DFT results

When Rb3Sc3PaS8 in R-3m, No. 166 is calculated with r2SCAN+rVV10, the distance to the convex hull is 13 meV atom⁻¹, the cohesive energy (E_coh) is 5.11 eV atom⁻¹, the density is 3.71 g/cm³ and the E_form (SOC) is -2.000 eV atom⁻¹.
When KAuBa2Sb2 in P-6m2, No. 187 is calculated with SevenNet-l3i5 (machine-learned potential), the lowest zone-centre optic mode frequency (negative when imaginary) is -43.74 1/cm.
We ran r2SCAN+rVV10 on SrAg2PbCl6 in R-3, No. 148 and found that its avg. Bader vol. (Ag) is 19.5 Å^3, its avg. Bader vol. (Sr) is 18.6 Å^3, its avg. Bader vol. (Pb) is 24.1 Å^3 and its avg. Bader vol. (Cl) is 32.3 Å^3.
We ran PBEsol on Ti2FeF9 in P-3m1, No. 164 and found that its DOS within ~0.4 eV of EF is 0.501 states/eV per atom, its spin polarization near the Fermi level is -90.32 %, its GH is 41.25 GPa, its isotropic Young's modulus in the Voigt–Reuss–Hill (VRH) scheme is 108.8 GPa, its single-crystal elastic constant C11 is 154.3 GPa and its single-crystal elastic constant C12 is 59.61 GPa.
We ran PBE0 on NaSi3BO8 in P-1, No. 2 and found that its single-crystal elastic constant C33 is 114 GPa, its single-crystal elastic constant C44 is 59.8 GPa and its single-crystal elastic constant C66 is 38.2 GPa.
We ran r2SCAN on Y3AgO6 in P-1, No. 2 and found that its linear pressure coefficient of Eg is 25.8 meV/GPa, its calculated bandgap volume deformation potential αV is -3.76 eV, its calculated rate of change of the minimum vertical gap with the natural logarithm of volume is -3.50 eV and its hydrostatic bulk modulus is 146 GPa.
When KLaO2 in R-3m, No. 166 is calculated with r2SCAN, the distance to the convex hull is 0.0 meV atom⁻¹, the cohesive energy (E_coh) is 5.48 eV atom⁻¹ and the density is 4.69 g/cm³. As measured, KLaO2 (R-3m) has a density of 4.72 g/cm³ (α-NaFeO2 type, X-ray density).
We ran r2SCAN+rVV10 on YSe3 in C2 and found that its C46 is -4.1 GPa.
We ran r2SCAN+rVV10 on Rb2AgVSe4 in Fddd, No. 70 and found that its formation energy is -1.0 eV atom⁻¹.
When n-type conduction in SbSe in Imm2, No. 44 is calculated with HSE06+SOC, the maximum power factor per unit relaxation time (PF/τ) at 300 K is 21 ×10¹⁰ W/(m K² s), the maximum power factor per unit relaxation time (PF/τ) at 600 K is 55 ×10¹⁰ W/(m K² s) and the maximum power factor per unit relaxation time (PF/τ) at 900 K is 89 ×10¹⁰ W/(m K² s).
We ran MACE-MPA-0 (machine-learned potential) on InAgSn8 in C222 and found that its mean atomic volume is 28 Å3/atom.
We ran PBEsol on Mg3SnSi2O8 in C2/m and found that its electron band mass is 2.35 m₀.
We ran RPA@r2SCAN on silver aluminum sulfide in P3m1, No. 156 and found that its formation energy is -1.0 eV atom⁻¹.
We ran r2SCAN on CuTcO4 in P3_121, No. 152 and found that its bulk modulus B is 9 GPa.
We ran r2SCAN+rVV10 on KNdSiS4 in P21 (at 300 K) and found that its phonon frequency below which 50% of the heat is carried is 32 1/cm and its phonon frequency below which 90% of the heat is carried is 158 1/cm.
We ran r2SCAN+rVV10 on scandium(III) selenide in Fddd, No. 70 and found that its largest eigenvalue of κ_lat (r2SCAN, phonon BTE, T = 300 K) is 4.79 W/mK.